First-principles data

At the r2SCAN+rVV10 level, ZrPu₃K₄Te₈ (R-3m) shows a magnetic moment per atom of 1.0 μ_B/atom.
According to r²SCAN, PdSbO₄ (I4₁md) has a Pd magnetic moment of 0.66 μ_B.
According to GGA-PBEsol, CaMg2N2 (P-3m1) (-1.5% uniaxial strain along [0001]) has a strain energy per atom of 1.444 meV/atom and a uniaxial stress (tension positive) of -2.323 GPa.
According to r2SCAN+rVV10, C₁₇H₁₂O₅ (P2₁) has an enthalpy of formation of -0.2 eV per atom.
According to r2SCAN+rVV10, BiZnBa₂Sb (Cmc2₁) has a formation energy relative to the convex hull of 60 meV/atom, a crystal binding energy relative to isolated atoms of 3.24 eV per atom, a density of 6.06 g/cm^3 and a DFT+SOC formation energy of -0.941 eV per atom.
According to r²SCAN, In₃ZnCa₆ (P2₁/m) has a V_zz at the Zn nucleus of 3.20 ×10²¹ V/m², a quadrupole asymmetry parameter for zinc of 0.37, an absolute value of eQV_zz/h at the zinc nucleus of 9.44 MHz and a highest NQR transition frequency for Zn of 2.76 MHz.
According to r2SCAN shifted to the HSE06 gap, WTi₂MgPb₄O₁₂ (I4/mmm) has a refractive index at 589 nm (E ⊥ c) of 2.61 and a refractive index n in the crystallographic c direction at λ = 589 nm of 2.59.
According to r2SCAN+rVV10, a VIr₃(100) (Pm-3m)/Cu(100) (Fm-3m) stack has a work of separation of 4.19 J/m2, a shortest interatomic distance across the interface of 2.39 Å and a contact potential difference (CPD) of 0.727 eV.
According to r²SCAN, Zn₂HgTeO₆ (C2/c) has a V_zz at the Zn nucleus of 7.93 ×10²¹ V/m², a quadrupole asymmetry parameter for zinc of 0.62, an absolute value of eQV_zz/h at the zinc nucleus of 23.4 MHz, a highest NQR transition frequency for Zn of 6.60 MHz, a V_zz at the Te nucleus of -4.38 ×10²¹ V/m² and a quadrupole asymmetry parameter for tellurium of 0.49.
At the r²SCAN level, PdNiSi (P-62m) shows a bulk elastic modulus of 205 GPa.
According to r2SCAN+rVV10, BiLa₂Sb (R-3m) has a La 5d partial density of states at the Fermi level per eV per La atom of 0.070, a La 4f partial density of states at the Fermi level per eV per La atom of 0.019, a Bi 6s partial density of states at the Fermi level per eV per Bi atom of 0.00, a Bi 6p partial density of states at the Fermi level per eV per Bi atom of 0.070, a Sb 5s partial density of states at the Fermi level per eV per Sb atom of 0.00 and a Sb 5p partial density of states at the Fermi level per eV per Sb atom of 0.058.
At the r2SCAN+rVV10 shifted to the HSE06 gap level, Sr₅Li₂Cl₁₂ (C2/m) shows a zero-frequency electronic refractive index of 1.67, a high-frequency dielectric constant ε_∞ of 2.80, a refractive index n (λ = 589 nm) of 1.69, a double refraction at long wavelengths of 0.015, a 589 nm birefringence of 0.016 and an Abbe's number of 48.